Computed values

OFR2 predicts that D1a Ni4W has a unit cell volume (Z = 2) of 112.8 Å³.

DFT-PBEsol gives anatase iridium(IV) oxide a unit cell volume of 144.6 Å³, a number of formula units Z of 4 and a volume per atom of 12.05 Å³.

optB86b-vdW gives PtTeSe [P3m1, no. 156] a unit cell volume (3 atoms) of 67.77 Å³.

DFT-PBEsol predicts that CoFeAs2 [Pmn2_1, no. 31] has a unit cell volume (Z = 2) of 102.5 Å³.

DFT-PBE predicts that BaHg2CTe [P3m1] has a unit cell volume (Z = 1) of 137.8 Å³ and a volume per atom of 27.57 Å³.

DFT (LDA) predicts that MnS2 [Fd-3m] has a unit cell volume (Z = 16) of 789.3 Å³.

N12 gives Sn2Ge9Si [P3m1, no. 156] a unit cell volume (12 atoms) of 293.5 Å³.

DFT-r2SCAN predicts that ScAgGe [P-62m] has a unit cell volume (Z = 3) of 165.4 Å³ and a volume per atom of 18.38 Å³.

PET-MAD-S 1.6 (machine-learned potential) gives calcium fluosilicate (CaSiF6) [R-3, no. 148] a unit cell volume (hexagonal axes, Z = 3) of 320.5 Å³.

PET-OMat-S (machine-learned potential) predicts that In4Te2SeS [Cm] has a unit cell volume of 499.1 Å³, a number of atoms in the cell of 16 and a volume per atom of 31.19 Å³.

DFT-PBE gives GaFe3H [Pm-3m, no. 221] a unit cell volume of 50.10 Å³ and a number of formula units Z of 1.

DFT-PBEsol gives α-NiS [P63/mmc] a unit cell volume of 50.95 Å³ and a number of formula units Z of 2.

HSE12s predicts that BaTeSe2 [P4mm, no. 99] has a unit cell volume of 126.3 Å³, a number of formula units Z of 1 and a volume per atom of 31.57 Å³.

PBE+D3 gives AlBP2 [Pmn2_1, no. 31] a unit cell volume (8 atoms) of 125.2 Å³.

PET-OMat-S (machine-learned potential) gives Sm2AuAgSb4 [P-4m2] (remark: not the ground state) a unit cell volume (8 atoms) of 201.3 Å³.

SOGGA predicts that CuTiZr2 [P4/mmm, no. 123] has a unit cell volume of 72.05 Å³, a number of atoms in the cell of 4 and a volume per atom of 18.01 Å³.